r2SCAN+U run on CaMnTeO6 (P312) finished: CV at 50 K = 18.0 J/(mol K), CV at 100 K = 55.8 J/(mol K), CV at 200 K = 120.6 J/(mol K), CV at 298 K = 160.2 J/(mol K), CV at 600 K = 204.3 J/(mol K), CV at 1000 K = 216.9 J/(mol K)
r²SCAN run on tetragonal PdB2O4 (I-42d) finished: CV at 50 K = 7.0 J/(mol K), CV at 100 K = 24.5 J/(mol K), CV at 200 K = 60.2 J/(mol K), CV at 298 K = 91.0 J/(mol K), CV at 600 K = 141.4 J/(mol K), CV at 1000 K = 161.0 J/(mol K)
r²SCAN run on orthorhombic ZnMg2CaF8 (Cmmm) finished: CV at 50 K = 38 J/(mol K), CV at 100 K = 113 J/(mol K), CV at 200 K = 211 J/(mol K), CV at 298 K = 252 J/(mol K), CV at 600 K = 286 J/(mol K), CV at 1000 K = 294 J/(mol K)
r²SCAN run on pyrochlore Zr2Nd2O7 finished: CV at 50 K = 42 J/(mol K), CV at 100 K = 100 J/(mol K), CV at 200 K = 180 J/(mol K), CV at 298 K = 220 J/(mol K), CV at 600 K = 257 J/(mol K), CV at 1000 K = 268 J/(mol K); vs measured: heat capacity 223.39 J/(mol K) (298 K)
r²SCAN run on CuGeSiP3 (Cm) finished: CV at 50 K = 22.8 J/(mol K), CV at 100 K = 59.4 J/(mol K), CV at 200 K = 106.8 J/(mol K), CV at 298 K = 126.6 J/(mol K), CV at 600 K = 143.4 J/(mol K), CV at 1000 K = 147.0 J/(mol K)
r²SCAN run on triclinic Sr2P2TeO9 (P-1) finished: CV at 50 K = 52 J/(mol K), CV at 100 K = 119 J/(mol K), CV at 200 K = 197 J/(mol K), CV at 298 K = 244 J/(mol K), CV at 600 K = 309 J/(mol K), CV at 1000 K = 333 J/(mol K)
r²SCAN run on monoclinic GaCuKF6 (P21/c) finished: CV at 50 K = 46.8 J/(mol K), CV at 100 K = 101.7 J/(mol K), CV at 200 K = 163.8 J/(mol K), CV at 298 K = 190.8 J/(mol K), CV at 600 K = 215.1 J/(mol K), CV at 1000 K = 220.5 J/(mol K)
r2SCAN+rVV10 run on Pb2CdO2Br2 (C2/m) finished: CV at 50 K = 77.0 J/(mol K), CV at 100 K = 115.5 J/(mol K), CV at 200 K = 148.4 J/(mol K), CV at 298 K = 160.3 J/(mol K), CV at 600 K = 170.8 J/(mol K), CV at 1000 K = 172.9 J/(mol K)
r2SCAN+rVV10 run on 2H-WSe2 (P63/mmc) finished: CV at 50 K = 16.2 J/(mol K), CV at 100 K = 42.0 J/(mol K), CV at 200 K = 63.3 J/(mol K), CV at 298 K = 69.3 J/(mol K), CV at 600 K = 73.5 J/(mol K), CV at 1000 K = 74.4 J/(mol K); vs measured: heat capacity 72.6 J/(mol K) (298.15 K)
r2SCAN+U run on trigonal CsVS2O8 (P-3) finished: CV at 50 K = 47 J/(mol K), CV at 100 K = 95 J/(mol K), CV at 200 K = 156 J/(mol K), CV at 298 K = 196 J/(mol K), CV at 600 K = 257 J/(mol K), CV at 1000 K = 282 J/(mol K)
r²SCAN run on cubic SnPtZr (F-43m) finished: CV at 50 K = 22.8 J/(mol K), CV at 100 K = 51.0 J/(mol K), CV at 200 K = 67.5 J/(mol K), CV at 298 K = 71.4 J/(mol K), CV at 600 K = 73.8 J/(mol K), CV at 1000 K = 74.4 J/(mol K)
r²SCAN run on rhombohedral AlSiP (R3m) finished: CV at 50 K = 7.5 J/(mol K), CV at 100 K = 23.7 J/(mol K), CV at 200 K = 48.9 J/(mol K), CV at 298 K = 60.6 J/(mol K), CV at 600 K = 70.8 J/(mol K), CV at 1000 K = 73.2 J/(mol K)
r2SCAN+rVV10 run on monoclinic KSbCl6 (C2/c) finished: CV at 50 K = 72.0 J/(mol K), CV at 100 K = 128.0 J/(mol K), CV at 200 K = 172.8 J/(mol K), CV at 298 K = 186.4 J/(mol K), CV at 600 K = 196.0 J/(mol K), CV at 1000 K = 198.4 J/(mol K)
r²SCAN run on rhombohedral ZrAg6F12 (R-3) finished: CV at 50 K = 173 J/(mol K), CV at 100 K = 300 J/(mol K), CV at 200 K = 401 J/(mol K), CV at 298 K = 435 J/(mol K), CV at 600 K = 464 J/(mol K), CV at 1000 K = 469 J/(mol K)
r²SCAN run on orthorhombic LiKO (Cmce) finished: CV at 50 K = 14.7 J/(mol K), CV at 100 K = 31.2 J/(mol K), CV at 200 K = 50.7 J/(mol K), CV at 298 K = 60.6 J/(mol K), CV at 600 K = 70.5 J/(mol K), CV at 1000 K = 73.2 J/(mol K)
r²SCAN run on hexagonal RbCdCO3F (P-6c2) finished: CV at 50 K = 42.7 J/(mol K), CV at 100 K = 81.2 J/(mol K), CV at 200 K = 112.7 J/(mol K), CV at 298 K = 128.1 J/(mol K), CV at 600 K = 153.3 J/(mol K), CV at 1000 K = 165.2 J/(mol K)